DFT results

Task: estimate the DFT (r2SCAN) result for YLu3N4 (R-3m).
Answer: theoretical density 10.20 g/cc, energy above the lowest-energy combination of other phases 6 meV atom⁻¹ and E_coh per atom 6.57 eV per atom